| Crystal | Symmetry | Method | Result |
|---|---|---|---|
| Gd3CuO6 | #38 | r2SCAN+U, with HSE06's ε∞ | highest vibration at Γ, with the longitudinal shift 680 cm⁻¹; static birefringence 0.158 |
| natisite-type Li2VSiO5 | - | r2SCAN+U, with HSE06's ε∞ | highest vibration at Γ, with the longitudinal shift 1064 cm⁻¹; polar coupling factor 1/ε∞ − 1/ε0 0.229 |